## MnCuCd2 in P4/mmm
DFT-PBE results
unit cell volume (4 atoms): 68.71 Å³
volume per atom: 17.18 Å³